First-principles data

Rb2TlGaSn4 (Cc), temperature: 600, bands: hse06, carriers: holes, doping: 19
functional: AMSET without the carriers' screening of phonons (r2SCAN's bands fitted to HSE06's, with spin-orbit coupling)
p-type carrier mobility at 600 K computed with AMSET: 107 cm²/Vs
second-best-axis μp at 600 K computed with AMSET: 108 cm²/Vs
Fröhlich scattering fraction for holes in the impurity-free crystal at 600 K: 81 %
intrinsic hole–polar-phonon scattering rate at 600 K: 21.1 per ps
hole mobility at p = 10¹⁹ cm⁻³ and 600 K (AMSET): 82 cm²/Vs
AMSET electrical conductivity at 600 K for a hole concentration of 10¹⁹ cm⁻³: 137 S/cm